DFT results

SevenNet-l3i5 (machine-learned potential) predicts that TiMo3 in P2/m has an isotropic shear modulus μ (Hill approximation) of 38.41 GPa, an aggregate Young's modulus Y (VRH) of 108.8 GPa, a Poisson's ratio νH in the Hill approximation of 0.416, a polycrystalline longitudinal sound velocity of 5.499 km/s, a polycrystalline transverse sound velocity of 2.086 km/s and a Debye temperature (elastic) of 280.9 K.